Within r2SCAN+U, harmonic, AlTiBO$_5$ (P2$_1$/c, no. 14) is found to have a r2SCAN+U top-to-bottom frequency ratio of the first phonon gap (1 if gapless) of 1.01, a vibrational zero-point energy at the r2SCAN+U level of 97.9 meV/atom and a vibrational entropy at 298 K (r2SCAN+U) of 88.0 J/(mol K).
InTa$_3$N$_6$ (Ia-3, no. 206) was studied in PET-MAD, harmonic, at constant volume, on a structure that the potential relaxed and DFT didn't, where its harmonic phonon heat capacity at 298 K calculated with a machine-learned potential equals 186 J/(mol K).